Formula	Symmetry	Method	Absorption of a small sphere in water (400 to 700 nm) [μm²/μm³]	Absorption of a small sphere in water (700 to 1350 nm) [μm²/μm³]
HfIn2	Cmcm	r2SCAN meta-GGA	11	5.0
GaPdNiZr	No. 216	r2SCAN meta-GGA	14	8.5
Zn6Mg5Sr3	No. 71	r2SCAN meta-GGA	20	4.6
CuPt6Mn	No. 225	r2SCAN meta-GGA	13	2.8
Y2Rh2Cu15	R-3m	r2SCAN meta-GGA	16	3.8
Bi8Pt3Ca4	No. 115	r²SCAN+rVV10	29	3.8
Ga4Mg4Ba3	No. 71	r2SCAN meta-GGA	15	5.8
SnGa4Ag3Ca2	No. 115	r2SCAN meta-GGA	16	6.9